Computed values

When Ca3Pd3In (space group Cmcm) is calculated with r²SCAN, the volume of the conventional unit cell (28 atoms) is 651.3 Å³.
When Ca3SeS2 (space group P-3m1, no. 164) is calculated with r²SCAN, the unit-cell volume (Z = 1) is 144.5 Å³.
When Ti2MoPb (space group Fm-3m, no. 225) is calculated with r²SCAN, the cell volume (Z = 4) is 281.3 Å³.
When Mn2OF2 (space group P1, no. 1) is calculated with r²SCAN+U, the cell volume V is 512.8 Å³ and the number of formula units Z is 8.
We ran PBE on V2CrN3 (space group Immm, no. 71) (remark: doubtful) and found that its cell volume V is 105.9 Å³, its number of formula units Z is 2 and its volume per atom is 8.821 Å³.
We ran MACE-MPA-0 (machine-learned potential) on Sr3Al2P4 (space group C2/c, no. 15) and found that its unit cell volume is 898.3 Å³, its number of atoms in the cell is 36 and its volume per atom is 24.95 Å³.
When Sb3S3O2 (space group I4/mmm, no. 139) is calculated with r²SCAN+D3(BJ), the unit cell volume (Z = 4) is 599.5 Å³.
When C8H7NO2 (space group P2_1, no. 4) is calculated with r²SCAN+D3(BJ), the cell volume V is 339.4 Å³, the number of atoms in the cell is 36 and the volume per atom is 9.429 Å³.
When C14 CaMg2 is calculated with PBEsol, the unit cell volume (12 atoms) is 331.3 Å³ and the volume per atom is 27.61 Å³.
When CaTi2O5 (space group C2/m) is calculated with PBEsol, the unit cell volume (32 atoms) is 358.4 Å³.
When Zr2PdAg3Al2 (space group P3m1, no. 156) is calculated with HSEsol, the unit cell volume (8 atoms) is 141.7 Å³ and the volume per atom is 17.71 Å³.
When tetragonal WO3 (space group P4/nmm, no. 129) is calculated with PBE, the conventional cell volume is 114.0 Å³ and the number of formula units Z is 2.
When Ag2CuSn (space group Pmm2, no. 25) is calculated with PET-MAD-S 1.6 (machine-learned potential), the unit cell volume (8 atoms) is 138.3 Å³.
When InGaPAs (space group I2_12_12_1, no. 24) is calculated with PBEsol, the unit cell volume is 383.1 Å³ and the number of formula units Z is 4.
We ran r²SCAN on K3NaSe4O10 (space group Pm, no. 6) and found that its unit-cell volume is 327.1 Å³, its number of formula units Z is 1 and its volume per atom is 18.17 Å³.
When Al2BAs3 (space group P3m1, no. 156) is calculated with MACE-MPA-0 (machine-learned potential), the volume of the conventional unit cell (Z = 1) is 122.9 Å³.
We ran MACE-MPA-0 (machine-learned potential) on ordered Zr0.25Ti0.75O2 (space group I-42m, no. 121) and found that its cell volume V is 259.4 Å³ and its number of atoms in the cell is 24.
We ran rev-vdW-DF2 on Ti2Ag (space group I4/mmm, no. 139) and found that its unit cell volume is 102.4 Å³ and its number of atoms in the cell is 6.
When TiTaGe2 (space group Pmmm, no. 47) is calculated with SG4, the unit-cell volume is 63.90 Å³ and the number of atoms in the cell is 4.
When Cs2K2GaI5 (space group C2) is calculated with PBEsol, the conventional cell volume (20 atoms) is 933.9 Å³.
When Sr3(AsO4)2 (space group R-3m) is calculated with r²SCAN+rVV10, the unit cell volume (hexagonal axes, 39 atoms) is 534.7 Å³.
When AgGa2AsSe2 (space group I-4m2, no. 119) is calculated with PBEsol, the unit cell volume (Z = 2) is 285.9 Å³ and the volume per atom is 23.83 Å³.
We ran PBEsol on Ti7Ta3C8 (space group Pm, no. 6) and found that its cell volume V is 199.3 Å³, its number of formula units Z is 1 and its volume per atom is 11.07 Å³.
When In2GaAlN4 (space group P3m1, no. 156) is calculated with SCAN, the unit cell volume is 105.5 Å³ and the number of formula units Z is 1.